| Formula | Space group | System | Functional | Result |
|---|---|---|---|---|
| orthorhombic ordered Mg0.75Zn0.25O(201) | #65 | terminated by Mg3ZnO4 over Mg3ZnO4 | r²SCAN | filled surface states above valence top 0.26 eV; empty surface states below conduction bottom 0.57 eV; tensile surface stress averaged over directions 3.7 N/m |
| monoclinic Mg2Nb2O7 | #12 | - | MACE-MPA-0 (machine-learned potential) | shear modulus (Hill average) 33.24 GPa; Young's modulus (Hill average) 89.69 GPa; Poisson's ratio (Hill average) 0.349; longitudinal speed of sound in a polycrystal 6.203 km/s; transverse speed of sound in a polycrystal 2.987 km/s; elastic Debye temperature 414.4 K |